Calculated properties

tetragonal CuHgZnAlTe4 in #82 by r2SCAN+rVV10 → unit cell volume 464.5 Å³, number of formula units Z 2
orthorhombic PbSrHf2O6 in #25 by SevenNet-l3i5 (machine-learned potential) → unit cell volume (10 atoms) 144.2 Å³
tetragonal Yb4Sb2O in #139 by r²SCAN → unit cell volume (14 atoms) 340.2 Å³
orthorhombic CaCd3O4 in #65 by r²SCAN → unit cell volume 210.9 Å³, number of atoms in the cell 16
rock-salt calcium telluride in #225 by PET-MAD-S 1.6 (machine-learned potential) → unit cell volume (8 atoms) 260.4 Å³, volume per atom 32.55 Å³
tetragonal LiBe2AlS4 in #121 by r²SCAN → unit cell volume 268.0 Å³, number of atoms in the cell 16
Zr2WHf2C5 in R-3m by r²SCAN → unit cell volume (hexagonal axes, 60 atoms) 731.7 Å³, volume per atom 12.20 Å³
tetragonal NaRbSeO4 in #82 by SevenNet-l3i5 (machine-learned potential) → unit cell volume (14 atoms) 317.9 Å³
monoclinic ZnInGaTe2Se2 in #5 by r²SCAN → unit cell volume 408.9 Å³, number of atoms in the cell 14, volume per atom 29.21 Å³
monoclinic ZrSnGeSi3N8 in #6 by GGA-PBE → unit cell volume 178.8 Å³, number of formula units Z 1, volume per atom 12.77 Å³
HfZrMo2N4 in P2/m by PET-MAD-S 1.6 (machine-learned potential) → unit cell volume (8 atoms) 88.54 Å³
rhombohedral Cd2RuCl6 in #148 by r2SCAN+rVV10 → unit cell volume (hexagonal axes, Z = 3) 617.0 Å³
trigonal TaW2Mo2C5 in #156 by MACE-MPA-0 (machine-learned potential) → unit cell volume 105.3 Å³, number of atoms in the cell 10
I-copper tungsten selenide by r2SCAN+rVV10 → unit cell volume 328.7 Å³, number of formula units Z 2, volume per atom 23.48 Å³
monoclinic Ge2BiGaTe5 in #8 by r²SCAN → unit cell volume (Z = 2) 591.5 Å³
hexagonal Na3Ca3AsSb2 in #189 by SCAN+rVV10 (remark: doubtful: the cell isn't fully relaxed) → unit cell volume 244.2 Å³, number of formula units Z 1, volume per atom 27.14 Å³
trigonal BaSrGa2Ge2 in #164 by r²SCAN → unit cell volume 158.2 Å³, number of atoms in the cell 6
orthorhombic Bi2Fe4O9 in #55 by r²SCAN → unit cell volume (30 atoms) 406.5 Å³
trigonal Mg2CdZnS4 in #156 by MACE-MPA-0 (machine-learned potential) → unit cell volume 371.5 Å³, number of formula units Z 2
tetragonal K3RbSr4Bi4 in #107 by HSE → unit cell volume 1123 Å³, number of atoms in the cell 24
Mg3ZnS4 in Pm-3m by r²SCAN → unit cell volume (8 atoms) 137.5 Å³
HgMgSeTe in P4/mmm by GGA-PBEsol → unit cell volume 97.70 Å³, number of formula units Z 1
trigonal TaSiC2 in #156 by GGA-PBEsol → unit cell volume 48.67 Å³, number of formula units Z 1
hexagonal WSeTe in #187 by PBE+D3(BJ) → unit cell volume 131.8 Å³, number of atoms in the cell 6, volume per atom 21.96 Å³